First-principles data

[r²SCAN] Pt2HfO6 (space group P4_2/mnm): magnetic moment = 0.00 μB per formula unit
[r²SCAN] Ga2SiN3 (space group P-3m1): magnetic moment = 0.00 μB per formula unit
[r²SCAN] EuIr2Ga8 (space group Pbam): magnetic moment = 0.00 μB per formula unit
[revPBE] Mn3Zn2Tl (space group P4/mmm) (remark: another spin order may be lower): magnetic moment = 10.41 μB per formula unit
[HSEsol] Pb31TeSe32 (space group Cm): magnetic moment = 0.00 μB per formula unit
[r2SCAN+rVV10] Cd5TeSe4 (space group I-4): magnetic moment = 0.00 μB per formula unit
[r²SCAN] K5AuO2I2 (space group I4/mmm): magnetic moment = 0.00 μB per formula unit
[optB86b-vdW+SOC] MoZn4 (space group Im-3m) (remark: another spin order may be lower): magnetic moment = 1.73 μB per formula unit
[AM05] FeRu (space group Pm-3m) (remark: other calculations of this phase find no net moment): magnetic moment = 2.81 μB per formula unit
[r²SCAN] MoNF (space group Pc): magnetic moment = 0.00 μB per formula unit
[r²SCAN] TbBS3 (space group P6_3/m) (remark: 4f moments left out): magnetic moment = 0.00 μB per formula unit
[r²SCAN] Er2Mg2Ru (space group I4/mmm) (remark: 4f moments left out): magnetic moment = 0.00 μB per formula unit
[r²SCAN] RuCo5O8 (space group Cm) (remark: another spin order may be lower): magnetic moment = 0.90 μB per formula unit
[PBEsol] SnVH3 (space group Cmcm) (remark: another spin order may be lower): magnetic moment = 1.53 μB per formula unit
[r²SCAN] CuFeIrS4 (space group Imma): magnetic moment = 0.00 μB per formula unit
[HSE06+D3] antipolar orthorhombic ZrO2: magnetic moment = 0.00 μB per formula unit
[LAK] GdAg2 (space group I4/mmm) (remark: in its own antiferromagnetic order): magnetic moment = 0.00 μB per formula unit
[r²SCAN] NaPd3Se4 (space group Pm-3n): magnetic moment = 0.00 μB per formula unit
[PBE] PaUTiO6 (space group Pc): magnetic moment = 3.00 μB per formula unit
[r²SCAN] Al2SiCN2 (space group P3m1): magnetic moment = 0.00 μB per formula unit
[r²SCAN] Ni5O4(AsO4)2 (space group C2/m): magnetic moment = 0.00 μB per formula unit
[PBE] Eu7O7Br4 (space group R3m): magnetic moment = 19.08 μB per formula unit
[r2SCAN+rVV10] YInHfTe5 (space group P-1): magnetic moment = 0.00 μB per formula unit
[PBE] SrCaS2 (space group R-3m): magnetic moment = 0.00 μB per formula unit